When Y3RhPt2Al2Sn [Amm2] is calculated with r2SCAN meta-GGA, the lightness (L*) is 74, the CIELAB a* is 1, the color parameter b* is 2 and the CIELAB chroma is 2.

We ran r2SCAN meta-GGA on Sc3Co2Ge4 (scandium cobalt germanide) [No. 12] and found that its resistivity × MFP, worst axis is 39.8 ×10⁻¹⁶ Ω m².